{"compound": "orthorhombic Sc₂ZnGa₃", "space_group": "Fmmm, #69", "method": "r2SCAN", "σ_abs/V for a small spherical nanoparticle in water at λ = 400–700 nm [μm²/μm³]": 13, "σ_abs/V for a small spherical nanoparticle in water at λ = 700–1350 nm [μm²/μm³]": 5.7}
{"compound": "orthorhombic Ag₃AuZn₃", "space_group": "Cmmm, #65", "method": "r2SCAN", "total DOS at the Fermi energy calculated with SOC [per eV per atom]": 0.26}
{"compound": "tetragonal Mg₂Ir₅GeB₂(110) slab", "space_group": "P4/mbm, #127", "system": "terminated by a half-occupied layer of Ge over MgIr₂", "method": "r2SCAN", "surface energy σ [J m-2]": 1.67}
{"compound": "La3FeAlS7", "space_group": "P63", "method": "r2SCAN", "distance to the convex hull [meV atom⁻¹]": 0.0, "cohesion energy [eV/atom]": 5.36, "mass per unit volume [g/cm³]": 4.39}
{"compound": "orthorhombic CCl₂F₂", "space_group": "Fdd2, #43", "method": "r2SCAN+rVV10", "elastic modulus c11 [GPa]": 14.0, "elastic modulus c12 [GPa]": 4.5, "elastic modulus c13 [GPa]": 8.9, "elastic modulus c22 [GPa]": 14.3, "elastic modulus c23 [GPa]": 7.7, "elastic modulus c33 [GPa]": 12.0}
{"compound": "Y2CuZnAs2O2", "space_group": "P-4m2", "system": "neutral Cu-on-Y antisite, 32-atom cell", "method": "optB88-vdW", "average DOS within approximately ±0.4 eV of the Fermi level [states/eV per atom]": 0.336}
{"compound": "bilayer FeI2", "method": "r2SCAN+rVV10", "work of separation [J m-2]": 0.219, "interlayer sliding stiffness [GPa/nm]": 9.5, "vertical separation Δz from the lower layer's top atom to the upper layer's bottom atom [Å]": 3.552}
{"compound": "ThCr2Si2-type BaRh₂As₂", "system": "ε_[001] = +1%, uniaxial", "method": "WC", "average DOS within approximately ±0.2 eV of the Fermi level [states/eV per atom]": 0.660, "E_strained − E_unstrained [meV atom⁻¹]": 0.320, "applied uniaxial stress (σ > 0 for tension) [GPa]": 0.639}